| formula | space group | case | method | remark | surface energy γ [J m⁻²] |
|---|---|---|---|---|---|
| (010)-oriented Li4PdSn surface | Cmcm, orthorhombic | - | r2SCAN | - | 0.69 |
| (111)-oriented La3CS2 surface | Fddd, orthorhombic | LaS termination above S | r2SCAN | - | 1.21 |
| (100)-oriented V3Ru5 surface | Pbam, orthorhombic | 13.0-Å-thick slab | PBEsol | - | 3.30 |
| (100)-oriented BaNd2CoO5 surface | Immm, orthorhombic | BaNd2CoO5 termination above BaNd2CoO5 | r2SCAN+U | - | 1.28 |
| (10-10)-oriented RhPt2Zn surface | R-3m, rhombohedral | 7.9-Å-thick slab | HSE06 | doubtful: it includes the strain energy of another functional's geometry | 1.78 |
| 2H-CuAlO2 | P63/mmc | (10-10) surface, 7.4 Å film | r2SCAN | - | 1.15 |
| (20-21)-oriented Hf9Mo4B surface | P6_3/mmc, hexagonal | - | r2SCAN | - | 2.37 |
| (110)-oriented Hg2SeS surface | P-4m2, tetragonal | - | r2SCAN+rVV10 | - | 0.27 |
| (001)-oriented Fe4Ni15Sn surface | P4/mmm, tetragonal | - | r2SCAN | - | 1.74 |
| HfZrO4 | Cmmm | (010) surface, ending in O over HfZrO2 | r2SCAN | - | 1.16 |
| (010)-oriented Hf2TiIr2In3 surface | Amm2, orthorhombic | a half layer of TiIn termination above In | r2SCAN | - | 1.52 |
| (001)-oriented BaAu2SnS4 surface | C222_1, orthorhombic | a half layer of Ba termination above S | r2SCAN+rVV10 | - | 0.52 |